At the vdW-DF-cx level, monoclinic PbSbO2I (C2/m, no. 12) shows a total spin moment of 0.00 μB per formula unit.

According to r²SCAN+rVV10, tetragonal NiCr2S4 (I4_1/amd, no. 141) has a total spin moment of 4.01 μB per formula unit.

At the PBE level, hexagonal MgFe3C2 (P6/mmm, no. 191) shows a total spin moment of 0.08 μB per formula unit.

According to r2SCAN, YbAl3(BO3)4 (R32) has a total spin moment of 1.0 μB per formula unit.

According to PBE, TaNiPt2 (I4/mmm) has a total spin moment of 0.00 μB per formula unit.

According to HSE06, monoclinic Ti2SiO6 (C2, no. 5) has a total spin moment of 0.00 μB per formula unit.

According to r2SCAN, orthorhombic BaHfAl (Pmmn, no. 59) (remark: the magnetic order is undecided) has a total spin moment of 0.0 μB per formula unit.

According to r²SCAN+U+rVV10, monoclinic SrMn5Br12 (C2/m, no. 12) (remark: the magnetic order is undecided) has a total spin moment of 5.00 μB per formula unit.

According to TASK, VPt2S3Se3 (Cm) (remark: another spin order may be lower) has a total spin moment of 1.00 μB per formula unit.

According to r²SCAN+rVV10, 2H-GeSi has a total spin moment of 0.00 μB per formula unit.

At the r²SCAN+rVV10 level, tetragonal PtNi2Al (I-4m2, no. 119) shows a total spin moment of 0.90 μB per formula unit.

At the r2SCAN level, DyYb (R-3m) (remark: 4f moments left out) shows a total spin moment of 0.00 μB per formula unit.

At the r²SCAN+U+rVV10 level, hexagonal TiBr2 (P6_3mc, no. 186) shows a total spin moment of 0.00 μB per formula unit.

At the r²SCAN+rVV10 level, orthorhombic SnAs (Pbam, no. 55) shows a total spin moment of 0.00 μB per formula unit.

According to r2SCAN, monoclinic Cu2SiTe3 (Cc, no. 9) has a total spin moment of 0.00 μB per formula unit.

At the r2SCAN level, rhombohedral Ag6RuF12 (R-3, no. 148) shows a total spin moment of 0.00 μB per formula unit.

According to r2SCAN, K3BaMgSn (P3m1) has a total spin moment of 0.31 μB per formula unit.

At the r2SCAN level, Mn2Fe9Hg3 (P4/mmm) (remark: the magnetic order is undecided) shows a total spin moment of 0.00 μB per formula unit.

At the r2SCAN level, Ti6RhPd (Cmmm) shows a total spin moment of 0.00 μB per formula unit.

According to r²SCAN+U+rVV10, trigonal InCrF3 (P3_121, no. 152) has a total spin moment of 4.0 μB per formula unit.

At the r²SCAN+rVV10 level, tetragonal AtCl4 (I4_1/amd, no. 141) shows a total spin moment of 0.00 μB per formula unit.

According to r2SCAN, monoclinic Fe3Co2Ni7 (P2/m, no. 10) (remark: another spin order may be lower) has a total spin moment of 17.4 μB per formula unit.

At the r2SCAN level, cubic MnCoAs (F-43m, no. 216) (remark: doubtful) shows a total spin moment of 3.00 μB per formula unit.

At the r²SCAN+D4 level, Hg3ZnBr4 (P-1) shows a total spin moment of 0.00 μB per formula unit.

According to r2SCAN, cubic ScAu2Ga (Fm-3m, no. 225) has a total spin moment of 0.00 μB per formula unit.

At the r²SCAN+rVV10 level, monoclinic LaIBr2 (P2_1/m, no. 11) shows a total spin moment of 0.00 μB per formula unit.

At the r2SCAN level, orthorhombic NbPSe (Immm, no. 71) shows a total spin moment of 0.00 μB per formula unit.

At the r2SCAN level, orthorhombic RuNb2O6 (P2_12_12_1, no. 19) shows a total spin moment of 0.00 μB per formula unit.

At the r²SCAN+rVV10 level, orthorhombic Pb2GaCl7 (Cmc2_1, no. 36) shows a total spin moment of 0.00 μB per formula unit.

According to r2SCAN, triclinic Li2Ag(CO3)2 (P-1, no. 2) has a total spin moment of 0.00 μB per formula unit.

According to r²SCAN+U, hexagonal BaNi2SiO6 (P-6m2, no. 187) (remark: the magnetic order is undecided) has a total spin moment of 0.00 μB per formula unit.

At the HSE06 level, tetragonal BaVNiP2 (I-4m2, no. 119) shows a total spin moment of 1.00 μB per formula unit.